First-principles data

1. La4 S1 Sb1 Te2 (P2/m): r2SCAN+rVV10 resistivity times mean free path along worst axis 38.7 ×10⁻¹⁶ Ω m²
2. Si₀.₅₃Al₀.₂₄B₀.₁₈Zr₀.₀₅O₁.₂₆N₀.₃₅ glass: r2SCAN+rVV10 (remark: a learned potential made the glass) mean Born charge (Al) 2.73 e, mean Born charge (B) 2.10 e, mean Born charge (N) -2.07 e, mean Born charge (O) -1.76 e, mean Born charge (Si) 3.19 e, mean Born charge (Zr) 4.36 e
3. Ga4 Ir5 Mg1 (P4/mmm): DFT-r2SCAN resistivity times mean free path along worst axis 25.0 ×10⁻¹⁶ Ω m²
4. GaPV2O8 (C2/m), on the lattice of AlGaV2O8: DFT-r2SCAN lowest optical phonon at the zone centre (negative if imaginary) 131.2 cm⁻¹